When Au4CuIn (space group C2/m) is calculated with DFT-r2SCAN, the unit cell volume is 206.4 Å³ and the number of formula units Z is 2.
We ran AM05 on Sc2ZrIn (space group P4/mmm, #123) and found that its unit cell volume is 89.54 Å³ and its number of atoms in the cell is 4.
When RuCu (space group P4mm, #99) is calculated with HSE12, the unit cell volume (6 atoms) is 76.56 Å³.
We ran DFT-r2SCAN on GaSi2 (space group C2/c) and found that its unit cell volume is 2900 Å³ and its number of formula units Z is 48.
We ran DFT-r2SCAN on wurtzite gallium nitride and found that its unit cell volume (Z = 2) is 45.74 Å³.
We ran DFT-PBE on CuFeRh2F12 (space group P-1, #2) and found that its unit cell volume (Z = 1) is 206.2 Å³ and its volume per atom is 12.89 Å³.
We ran PET-MAD-S 1.6 (machine-learned potential) on Cd2SeTe (space group P3m1) and found that its unit cell volume is 128.2 Å³ and its number of atoms in the cell is 4.
We ran MACE-MPA-0 (machine-learned potential) on Sr2RuZnO6 (space group I4/m, #87) and found that its unit cell volume is 255.6 Å³, its number of atoms in the cell is 20 and its volume per atom is 12.78 Å³.
When MgTiRhGa (space group F-43m) is calculated with PET-OMAD-S+D3(BJ) (machine-learned potential), the unit cell volume is 227.8 Å³ and the number of formula units Z is 4.
When MgAg2GeS4 (space group P-42m, #111) is calculated with r²SCAN0, the unit cell volume (8 atoms) is 177.8 Å³.
When foordite (tin niobate) is calculated with DFT (LDA), the unit cell volume is 450.0 Å³ and the number of atoms in the cell is 36.
When SbCl5 (antimony pentachloride) (space group Pmmn, #59) is calculated with rev-vdW-DF2, the unit cell volume is 374.4 Å³ and the number of formula units Z is 2.